crystal, space group, functional, net moment [μB/formula unit]
ScNaRb2F6, Fm-3m, r2SCAN meta-GGA, 0.00